Calculated properties

With HSEsol, we obtain for monoclinic LiAg2F6 (C2/c) a cell volume V of 450.7 Å³ and a number of formula units Z of 4.
With PBE, we obtain for monoclinic BiSb3PO4Cl (Cm) a cell volume (Z = 2) of 367.8 Å³.
With r2SCAN, we obtain for triclinic W4Nb (P-1) a unit cell volume of 81.23 Å³ and a number of formula units Z of 1.
Calculations on WVN2 (P63/mmc) with PBE yield a unit cell volume of 75.59 Å³ and a number of atoms in the cell of 8.
Calculations on IrRu (Pmma) with r2SCAN yield a cell volume (Z = 2) of 55.67 Å³.
Calculations on orthorhombic Mg2CdZnSe2S2 (Amm2) with r2SCAN yield a unit cell volume (16 atoms) of 387.4 Å³.
Calculations on LiHfON (I41md) with PBE0 yield a unit-cell volume (Z = 4) of 175.8 Å³.
With r2SCAN, we obtain for hexagonal Ti4GeN3 (P6_3/mmc) a unit cell volume (16 atoms) of 177.4 Å³.
Calculations on monoclinic IrAl4 (C2/m) with r2SCAN yield a unit cell volume of 164.1 Å³ and a number of formula units Z of 2.
Calculations on monoclinic SrGeTa2O8 (C2/m) with mBEEF yield a volume of the unit cell of 369.9 Å³, a number of formula units Z of 2 and a volume per atom of 15.41 Å³.
Calculations on CrB-type SrGe with r2SCAN yield a unit cell volume of 230.4 Å³ and a number of atoms in the cell of 8.
With PET-MAD-S 1.6 (machine-learned potential), we obtain for trigonal Ga3Al5N7As (P3m1) a volume of the unit cell of 196.6 Å³ and a number of formula units Z of 1.